DFT results

AlGa2N3 (Cmc2_1) was studied in HSE06 with spin-orbit coupling, where its HSE06+SOC band gap indirectness (E_dir − Eg) equals 0.00 eV, its overall uniaxial spin fraction at the valence band maximum in HSE06 equals 87 %, its valley splitting at the valence band maximum (HSE06) equals 0.000 meV, its Rashba contribution to the spin texture at the conduction band edge (HSE06) equals 0.00 % and its relative weight of the Rashba component in the HSE06 valence-band-edge spin texture equals 63 %.